When LaPtBiO₆ (lanthanum platinum bismuth oxide) (P312) is calculated with r²SCAN, the cell volume V (Z = 1) is 131.7 Å³.

When BCTh₃ (C2/m) is calculated with r²SCAN, the cell volume V is 445.6 Å³ and the number of atoms in the cell is 20.

We ran GGA-PBE on BiIn₂P (R3m) and found that its cell volume V (hexagonal axes, Z = 3) is 394.6 Å³.

We ran EAM (force field) on L21 AlPd₂Ti and found that its cell volume V (Z = 4) is 265.5 Å³ and its volume per atom is 16.59 Å³.

We ran r²SCAN on FInNa₂O₂ (Pmmn) and found that its cell volume V is 146.8 Å³ and its number of atoms in the cell is 12.

We ran optB88-vdW on molybdenum(IV) oxide (MoO₂) (Fm3̄m) and found that its cell volume V (Z = 4) is 121.0 Å³ and its volume per atom is 10.08 Å³.

We ran r2SCAN+rVV10 on C₄H₃FeO₄P (Cc) and found that its cell volume V is 679.9 Å³ and its number of atoms in the cell is 52.

When the Zr-Ni compound ZrNi₅ (Cmmm) is calculated with MACE-MPA-0 (machine-learned potential), the cell volume V is 149.7 Å³, the number of formula units Z is 2 and the volume per atom is 12.48 Å³.